We ran r2SCAN+U on monoclinic Al2FeLi3O6 in C2/m, monoclinic and found that its magnetic moment is 0.0 μB/atom.